r2SCAN meta-GGA gives monoclinic ordered ZnSiAs₀.₅P₁.₅ [C2, No. 5] (remark: signs depend on the cell's orientation) a piezoelectric stress coefficient e14 of 0.09 C m⁻², a piezoelectric stress coefficient e16 of -0.07 C m⁻², a piezoelectric stress coefficient e21 of -0.04 C m⁻², a piezoelectric stress coefficient e22 of -0.02 C m⁻², a piezoelectric stress coefficient e23 of -0.01 C m⁻² and a piezoelectric stress coefficient e25 of 0.03 C m⁻².

r2SCAN+rVV10 and r2SCAN gives Ca4Al2(CO3)(OH)12·5H2O [P1] (remark: signs depend on the cell's orientation) a piezoelectric stress coefficient e31 of 0.01 C m⁻², a piezoelectric stress coefficient e32 of 0.01 C m⁻², a piezoelectric stress coefficient e33 of 0.02 C m⁻², a piezoelectric stress coefficient e34 of -0.02 C m⁻², a piezoelectric stress coefficient e35 of 0.01 C m⁻² and a piezoelectric stress coefficient e36 of 0.02 C m⁻².